Calculated properties

BaTeS3 (Pnma, no. 62), interstitial H atom (H_i) / r2SCAN+rVV10 with HSE06 band edges / ZPL (h⁺ capture at q = -1): 1.47 eV / Franck–Condon relaxation energy on hole trapping by the -1 charge state: 0.49 eV / peak emission energy E_em for hole capture at charge -1 (if radiative): 0.98 eV / 300 K emission peak width (FWHM) for capture of a VBM hole by the -1 charge state: 0.39 eV
ZrO2 (Pca21), O vacancy, site 4a at 0.13 0.43 0.36 / DD-RSH-CAM (remark: further charges may be stable) / ZPL (h⁺ capture at q = +1): 4.30 eV / Franck–Condon relaxation energy on hole trapping by the +1 charge state: 1.13 eV / average phonon energy ⟨ħω⟩ for hole trapping at a defect of charge +1: 55 meV / Huang–Rhys factor (lower bound) for hole capture in the +1 charge state: 20.6 / classical barrier ΔE_b for non-radiative hole capture in the +1 charge state: 2.22 eV / peak emission energy E_em for hole capture at charge +1 (if radiative): 3.17 eV
zincblende ZnSe (F-43m, no. 216), Fe dopant on a Zn site (FeZn) / DD-RSH-CAM / zero-phonon line (ZPL) for electron capture at q = +1: 2.44 eV / Franck–Condon relaxation energy on electron trapping by the +1 charge state: 0.13 eV / free-to-bound emission peak (radiative electron capture, initial q = +1): 2.31 eV / emission linewidth at room temperature for electron capture by the +1 charge state: 0.20 eV
layered monoclinic GeS2, Co dopant on a Ge site (CoGe), site multiplicity 4, Wyckoff letter e, coordinates 0.33 0.15 0.72 / r2SCAN+rVV10 with HSE06 band edges / zero-phonon line (ZPL) for electron capture at q = 0: 2.07 eV / mean phonon energy of the q → q − 1 electron-capture transition with q = 0: 37 meV / free-to-bound emission peak (radiative electron capture, initial q = 0): 1.54 eV
Pb3Li14Rb2O14 (Immm, no. 71), Rb-site vacancy (VRb) / r2SCAN with HSE06 band edges (remark: further charges may be stable) / zero-phonon line (ZPL) for electron capture at q = 0: 2.48 eV / Franck–Condon relaxation energy on electron trapping by the 0 charge state: 1.05 eV / mean phonon energy of the q → q − 1 electron-capture transition with q = 0: 60 meV / classical barrier for nonradiative electron capture in the 0 charge state: 0.49 eV / free-to-bound emission peak (radiative electron capture, initial q = 0): 1.44 eV / emission linewidth at room temperature for electron capture by the 0 charge state: 0.65 eV
GeAs2O4 (P2_1/c, no. 14), Cl dopant on an O site (ClO), site multiplicity 4, Wyckoff letter e, coordinates 0.46 0.11 0.75 / r2SCAN with HSE06 band edges (remark: further charges may be stable) / ZPL (h⁺ capture at q = -1): 2.03 eV / classical barrier ΔE_b for non-radiative hole capture in the -1 charge state: 0.03 eV